Computed values

* ErAlO3 (space group Pnma): r²SCAN average volume per atom 10.0 Å^3/atom
* h-BN, Be atom occupying a B lattice site next to a C atom occupying a N lattice site: HSE06 net magnetic moment of the defect with charge +1 1 μB, net magnetic moment of the defect with charge -1 1 μB, net magnetic moment of the defect with charge -2 0 μB
* intermetallic FePt4CuGa2 (space group P4/mmm, No. 123): r²SCAN average volume per atom 14.2 Å^3/atom
* manganese iron boride MnFeB2 (space group P2_1/m, No. 11): r²SCAN formation energy from the elements -0.36 eV atom⁻¹
* intermetallic NbPd4 (space group I4/m, No. 87): MACE-MPA-0 (machine-learned potential) lowest optical phonon frequency at Γ (imaginary shown as negative) 116.9 cm-1
* molybdenum iodide MoI3 (space group P2_1/m, No. 11): r2SCAN+U+rVV10 distance to the convex hull 375 meV per atom, ρ_calc 5.26 g cm⁻³, DFT+SOC formation energy -0.105 eV atom⁻¹ [measured: MoI3 (phase not stated): formation enthalpy = -113 kJ/mol]
* C14H8CuN4S2 (space group C2/c, No. 15): r2SCAN+rVV10 number of electrons in occupied 1s states per H atom 0.7, hydrogen 1s band centre (filled states only, valence band top at zero) -6.43 eV, number of electrons in occupied 3p states per S atom 4.3, sulfur 3p band centre (filled states only, valence band top at zero) -2.09 eV
* orthorhombic-I ZrO2 (space group Pbca, No. 61), Nb atom occupying a Zr lattice site: r2SCAN with HSE06 band edges (0/1−) CTL above the VBM 4.33 eV
* Ti4GeSi7 (011) surface (space group I2_12_12_1, No. 24), TiSi2 termination above TiGeSi: r²SCAN WF 4.21 eV
* gallium aluminum antimonide GaAl2Sb3 (space group P6_3mc, No. 186): r2SCANh theoretical smallest valence-to-conduction band gap at the same k-point 1.244 eV
* scandium iridium silver boride ScIr2AgB2 (space group Cmmm, No. 65): optB86b-vdW electronic density of states near the Fermi level (within about 0.2 eV) 0.468 states/eV per atom
* Cu2ZrSb2O4Se2 (space group I4/mmm, No. 139): r²SCAN reflectivity for light of wavelength 450 nm 33 %, reflectivity for light of wavelength 550 nm 36 %, reflectivity for light of wavelength 633 nm 39 %, reflectivity for light of wavelength 650 nm 39 %
* BiCdO2Cl (space group P2_1/m, No. 11): r2SCAN+rVV10 elastic modulus c44 43.3 GPa, elastic modulus c55 21.0 GPa, elastic modulus c66 13.8 GPa, elastic modulus c15 -9.4 GPa, elastic modulus c25 -18.7 GPa, elastic modulus c35 -9.5 GPa
* intermetallic SrTaIr2Al (space group I-4m2, No. 119), neutral Ir-site vacancy, 25-atom cell: MS-B86bl electronic density of states near the Fermi level (within about 0.4 eV) 0.700 states/eV per atom
* crystalline Mo3HfN4/a-ZrO2: r2SCAN with HSE06 band edges (remark: a learned potential made the glass; doubtful) hole injection barrier 4.28 eV
* Cu2AgIn4 (space group R-3m): BEEF-vdW formation energy from the elements 0.04 eV atom⁻¹
* CoPTe (space group Pbca, No. 61): SevenNet-0 (machine-learned potential) Debye characteristic temperature from elastic data 275.4 K
* nickel gallium silicide Ni4GaSi7 (space group P-43m, No. 215): GGA-PBEsol average volume per atom 13.1 Å^3/atom
* intermetallic Hf3Sn (space group P6_3/mmc, No. 194): r²SCAN Bader partial charge averaged over Hf sites 0.47 e, Bader partial charge averaged over Sn sites -1.40 e
* K2AcReO6 (space group Fm-3m): r²SCAN Bader partial charge averaged over K sites 0.87 e, Bader partial charge averaged over Ac sites 2.30 e, Bader partial charge averaged over Re sites 3.17 e, Bader partial charge averaged over O sites -1.20 e
* Zn6VO4(PO4)3 (space group P1, No. 1), p-type carriers: HSE06 + spin-orbit coupling (remark: The holes are so heavy that they may hop rather than move in bands, which the calculation assumes) S at carrier concentration 1e+18 cm⁻³ and T = 900 K 829 μV/K, S at carrier concentration 1e+19 cm⁻³ and T = 900 K 630 μV/K, S at carrier concentration 1e+20 cm⁻³ and T = 900 K 432 μV/K, S at carrier concentration 1e+21 cm⁻³ and T = 900 K 235 μV/K
* Mn2Al3Si3O11(OH)3 (space group P21/m): RPBE C33 224 GPa, C44 43.2 GPa, C66 79.3 GPa
* intermetallic Ba2SrGa (space group P4/mmm, No. 123): MS-PBEl electronic density of states near the Fermi level (within about 0.2 eV) 0.748 states/eV per atom, average vF 3.450 10⁵ m/s
* VBrCl (space group P3m1): LDA (remark: not the ground state) theoretical band gap 0.72 eV
* La7BCl12 (space group R-3, No. 148): r2SCAN+rVV10 magnetic moment 0.10 Bohr magnetons per atom
* RhPt2Sn4 (space group C2/m): r²SCAN G-modulus 37.5 GPa, Young's modulus (Y) 99.9 GPa, Poisson's ratio 0.33, ρ_calc 10.9 g cm⁻³, bulk modulus 92.5 GPa, AU 2.9
* thallium yttrium bismuth oxide TlYBi2O6 (space group R3, No. 146): r2SCAN + spin-orbit coupling hole-band spin splitting 0.00 meV, conduction-band spin splitting Δc 130 meV, k-linear conduction-band spin-splitting coefficient 0.56 eV Å
* TaRuPdPt (space group Pmmm): r²SCAN size of the Ru NMR quadrupolar coupling CQ 50.7 MHz, frequency of the uppermost Ru NQR line 14.5 MHz, Pd-site Vzz -3.28 ×10²¹ V/m², asymmetry parameter of the electric field gradient at Pd 0.29, size of the Pd NMR quadrupolar coupling CQ 52.3 MHz, frequency of the uppermost Pd NQR line 15.4 MHz
* cesium manganese titanium telluride Cs2MnTiTe4 (space group Fddd, No. 70): r2SCAN+rVV10 shifted to the HSE06 gap theoretical absorption threshold measured from the band-gap energy 0.53 eV, threshold energy for direct absorption of 10 per micrometer 2.24 eV, coefficient of direct absorption for 589 nm light 2.7 per μm, maximum theoretical PV efficiency for a 0.5-micrometer-thick absorber (direct absorption only) 16.7 %
* C13H19N5O3 (space group P-1, No. 2): r2SCAN+rVV10 formation energy from the elements -0.26 eV atom⁻¹
* Ca4(CN2)N2 (space group Pnma, No. 62): r²SCAN highest polar longitudinal optical phonon frequency 2087 cm-1
* Ru(0001) on Mg2SiO4(100) (olivine structure): r2SCAN+rVV10 (remark: this method failed a lab check: a work of adhesion's change between two substrates) W_sep 1.06 J/m2, Wad (capped at 2γ_metal) 1.06 J/m2, Young contact angle θY 132 deg